vacancy-ordered double perovskite K₂TiCl₆ / r2SCAN+rVV10 / bulk modulus: 21 GPa
LaNi4Sb2 (P42/mnm) / r²SCAN / bulk modulus: 119 GPa
Sc₅NbCo₆ (#71) / r²SCAN / bulk modulus: 117 GPa
Tm₂RhGe₂ (#12) / r²SCAN / bulk modulus: 110 GPa